DFT results

crystal	symmetry	system	method	remark	result
SrPb2SnTe3S	Pm	+1% uniaxial strain along [100]	GGA-PBEsol	doubtful	harmonic mean of the directional hole effective masses 0.125 m₀
HfGeO4	P-4m2	-	LDA	doubtful	harmonic mean of the directional hole effective masses 1.643 m₀
YScAl2N4	R3m, No. 160	-	r²SCAN-L	-	harmonic mean of the directional hole effective masses 0.443 m₀
MgZnSnO4	Imma, No. 74	-	GGA-PBEsol	doubtful	harmonic mean of the directional hole effective masses 1.593 m₀
Al3B2As5	Imm2, No. 44	-	GGA-PBEsol	-	harmonic mean of the directional hole effective masses 0.209 m₀
RbNaAuBi	Ama2, No. 40	-	HSE	doubtful	harmonic mean of the directional hole effective masses 0.549 m₀
Mg2CuInS4	I-42m, No. 121	-	GGA-PBEsol	doubtful	harmonic mean of the directional hole effective masses 0.594 m₀
CdSbS2Cl	C2/m, No. 12	-	r²SCAN	-	harmonic mean of the directional hole effective masses 1.092 m₀; Hill shear modulus 19.38 GPa; Hill-averaged Young's modulus 48.60 GPa; Hill-averaged Poisson ratio 0.254; longitudinal sound velocity vl (polycrystalline) 3.588 km/s
CuC2N3	Pnma, No. 62	-	r²SCAN	doubtful	harmonic mean of the directional hole effective masses 2.497 m₀
Mg3HgS3Te	Pmm2, No. 25	-	PBEsol+D3(BJ)	-	harmonic mean of the directional hole effective masses 0.484 m₀
PtSe2O8	C2/m	-	rVV10	doubtful: two programs disagree under rVV10	harmonic mean of the directional hole effective masses 3.740 m₀
La2GeI2	R-3m, No. 166	2D form, 3 layers	rVV10	doubtful	harmonic mean of the directional hole effective masses 0.316 m₀
MgCuAgSiSe4	I-4, No. 82	-	PBEsol+D3(BJ)-ATM	-	harmonic mean of the directional hole effective masses 0.297 m₀; Hill shear modulus 17.85 GPa; Hill-averaged Young's modulus 49.20 GPa; maximum zone-centre vibrational frequency of the computational cell 407.8 cm^-1; excess enthalpy over a mechanical mixture of I-42m MgCu2SiSe4 and I-42m MgAg2SiSe4 0.928 meV atom⁻¹; Hill-averaged Poisson ratio 0.379
LiScHf2O6	R3, No. 146	-	GGA-PBEsol	doubtful	harmonic mean of the directional hole effective masses 3.378 m₀
KRbSnCl6	P3m1	-	r²SCAN+rVV10	doubtful	harmonic mean of the directional hole effective masses 1.504 m₀
Ca2Zn2S3Se	P3m1, No. 156	-	GLLB-SC	-	harmonic mean of the directional hole effective masses 0.477 m₀